First-principles data

| Formula | Space group | Theory | Remark | Result |
|---|---|---|---|---|
| cubic CoV6Ge | #200 | DFT-r2SCAN | - | conventional cell volume 102.7 Å³; number of atoms in the cell 8 |
| LaCeTaO6 | P321 | DFT-r2SCAN | - | unit cell volume (27 atoms) 392.3 Å³ |
| cubic AlNi4U | #216 | HISS | - | volume of the unit cell (Z = 4) 309.7 Å³ |
| hexagonal CoNi2Se3 | #193 | r2SCAN+rVV10 | - | unit-cell volume (Z = 2) 188.9 Å³; volume per atom 15.74 Å³ |
| Mg2YSbO6 | R-3 | DFT-r2SCAN | - | unit-cell volume (hexagonal axes, 30 atoms) 374.9 Å³ |
| RuAs4 | P-1 | r2SCAN+D3(BJ)-ATM | - | volume of the unit cell 282.7 Å³; number of formula units Z 3 |
| orthorhombic GaAlIn4As2Sb4 | #21 | PET-OMAD-S (machine-learned potential) | - | unit cell volume 573.7 Å³; number of formula units Z 2 |
| CrOsO4 | P-421m | r2SCAN+U | - | cell volume 124.8 Å³; number of formula units Z 2 |
| SnPbO2 | Pmn21 | rev-vdW-DF2 | - | unit cell volume (Z = 2) 151.8 Å³ |
| tetragonal RhLaN | #123 | DFT-r2SCAN | - | conventional cell volume (Z = 1) 53.88 Å³ |
| rutile-type RuO2 | - | rVV10 | - | unit cell volume 65.16 Å³; number of formula units Z 2; volume per atom 10.86 Å³ |
| orthorhombic ordered NiGe0.25Si0.75 | #38 | MACE-MPA-0 (machine-learned potential) | doubtful: it relaxed to a cell whose proportions differ from the given one's by over 8% | unit-cell volume (16 atoms) 191.3 Å³; volume per atom 11.95 Å³ |
| rhombohedral ordered Sn0.1Si0.4Ge0.5 | #160 | MACE-MPA-0 (machine-learned potential) | - | cell volume V (hexagonal axes) 693.4 Å³; number of atoms in the cell 30 |
| hexagonal Ga2NiHf6 | #189 | DFT-PBEsol | - | unit cell volume 167.4 Å³; number of atoms in the cell 9; volume per atom 18.60 Å³ |
| hexagonal ordered W0.25Mo0.75Se2 | #187 | rVV10 | - | unit cell volume (12 atoms) 257.4 Å³ |
| cubic CuPdHfY | #216 | DFT-r2SCAN | - | cell volume V (Z = 4) 307.6 Å³; volume per atom 19.22 Å³ |
| tetragonal TaInSn2O6 | #123 | vdW-DF-cx | - | conventional cell volume (10 atoms) 136.7 Å³; volume per atom 13.67 Å³ |
| rhombohedral LuFrSe2 | #166 | DFT-HSE06 | - | cell volume V (hexagonal axes, Z = 3) 387.4 Å³ |
| orthorhombic WVN2 | #44 | DFT-r2SCAN | - | unit cell volume (Z = 2) 75.38 Å³ |
| monoclinic ZnCdMg2S4 | #6 | DFT-r2SCAN | - | unit cell volume 180.3 Å³; number of formula units Z 1 |
| KLi2Sb | Pmmn | r2SCAN+rVV10 | - | cell volume 216.2 Å³; number of atoms in the cell 8 |
| NaCl-type KF | - | PBE+D4 | - | volume of the conventional unit cell 156.4 Å³; number of atoms in the cell 8 |
| orthorhombic AlVNb | #74 | DFT-PBEsol | - | unit cell volume (Z = 4) 182.8 Å³; volume per atom 15.23 Å³ |
| orthorhombic BaSeCl | #71 | DFT-r2SCAN | - | volume of the unit cell 408.9 Å³; number of formula units Z 4 |
| orthorhombic SnSiO4 | #20 | DFT-r2SCAN | - | unit-cell volume 385.9 Å³; number of formula units Z 4 |
| ZnBeSi2N4 | Pc | HSEsol | - | volume of the conventional unit cell (16 atoms) 146.1 Å³; volume per atom 9.130 Å³ |
| δ-NbN | - | DFT-r2SCAN | - | cell volume (8 atoms) 85.84 Å³ |
| monoclinic VNbTa2O10 | #6 | MACE-MPA-0 (machine-learned potential) | - | cell volume (14 atoms) 172.4 Å³; volume per atom 12.32 Å³ |
| orthorhombic AlPtWNb5 | #25 | DFT-PBEsol | - | unit cell volume (Z = 1) 132.8 Å³ |
| monoclinic V2Ti2C3 | #12 | DFT-r2SCAN | - | unit cell volume 150.9 Å³; number of atoms in the cell 14 |
| rhombohedral Ga4CdP4Se | #160 | DFT-PBEsol | - | cell volume (hexagonal axes) 642.5 Å³; number of formula units Z 3 |
| trigonal MoHf2 | #164 | BEEF-vdW | - | cell volume 118.1 Å³; number of formula units Z 2; volume per atom 19.68 Å³ |